{"formula": "WCo2", "sg": "C2/m, No. 12", "xc": "PBEsol", "V/N [Å^3/atom]": 11.8}
{"formula": "Hf2FeNi", "sg": "P4/mmm, No. 123", "xc": "r²SCAN", "D(EF) with spin-orbit interaction [per eV per atom]": 0.66, "cohesion energy calculated with SO coupling [eV/atom]": 5.59}
{"formula": "NaTlPuF6", "sg": "P-31c, No. 163", "xc": "r2SCAN+U", "E above hull [meV atom⁻¹]": 86, "crystal density [g/cm^3]": 5.43}
{"formula": "LaTeF", "sg": "P-6m2, No. 187", "xc": "r²SCAN", "second-order elastic constant C11 [GPa]": 134, "second-order elastic constant C12 [GPa]": 65.0, "second-order elastic constant C13 [GPa]": 36.6, "second-order elastic constant C33 [GPa]": 123, "second-order elastic constant C44 [GPa]": 38.7}
{"formula": "NiGaGe", "sg": "F-43m, No. 216", "case": "(110) surface plane, top layer NiGaGe, then NiGaGe", "xc": "r²SCAN", "E_vac − EF [eV]": 4.75}
{"formula": "Hf4N2AsTe", "sg": "P-6m2", "xc": "HSE06", "DOS within ~0.2 eV of EF [states/eV per atom]": 0.337}
{"formula": "CaAsPO6", "sg": "P-6c2", "case": "(20-21) surface", "xc": "r²SCAN", "surface energy per unit area [J m⁻²]": 0.81}
{"formula": "MgCoO2", "sg": "P21/m", "xc": "r2SCAN+U", "electron DOS mass mde [m0]": 8.2, "effective density of states in the conduction band at 300 K [cm⁻³]": 5.9e+20, "spacing of the two lowest conduction bands in the spin channel of the CBM [eV]": 0.08, "hole effective mass [m0]": 7.7, "DOS effective mass m*_DOS (holes) [m0]": 12, "Nv at 300 K [cm⁻³]": 1.1e+21}
{"formula": "K2Cd2OSe2", "sg": "C2/m, No. 12", "case": "-1.5% biaxial strain in the (010) plane", "xc": "r2SCAN+rVV10", "computed band gap Eg [eV]": 1.92}
{"formula": "Cu2AgAu6", "sg": "C2/m, No. 12", "xc": "r²SCAN", "imaginary dielectric function ε2 (interband only) at 3 eV": 7.0, "imaginary dielectric function ε2 (interband only) at 5 eV": 4.6}
{"formula": "Rb2CeErSe4", "sg": "P2/m, No. 10", "xc": "r2SCAN+rVV10 shifted to the HSE06 gap", "long-wavelength refractive index": 2.09, "high-frequency dielectric constant ε∞": 4.36, "index of refraction n for 589 nm light": 2.16, "long-wavelength Δn": 0.092, "optical birefringence at 589 nm": 0.110, "reciprocal dispersive power": 21}
{"formula": "zinc-blende ZnO", "case": "+3.38% shear strain between [001] and [110]", "xc": "r2SCAN+D3(BJ)", "strain energy [meV atom⁻¹]": 3.268, "shearing stress (τ) [GPa]": 2.239}
{"formula": "Mn(N2H5)2(SO4)2", "sg": "P-1, No. 2", "xc": "r2SCAN+U+rVV10", "remark": "without LO-TO splitting", "maximum zone-center phonon frequency (no LO-TO splitting) [cm⁻¹]": 3447}
{"formula": "KAsH2", "sg": "Pmmn, No. 59", "xc": "HSE06", "computed band gap Eg [eV]": 2.52}
{"formula": "BaSi2", "sg": "P6/mmm, No. 191", "xc": "r²SCAN", "computed band gap Eg [eV]": 0.00, "observed": "BaSi2 (Pnma): band gap 1.3 eV"}
{"formula": "C4H12O14P2Zn", "sg": "P-1, No. 2", "xc": "r2SCAN+rVV10", "remark": "without LO-TO splitting", "maximum zone-center phonon frequency (no LO-TO splitting) [cm⁻¹]": 3586}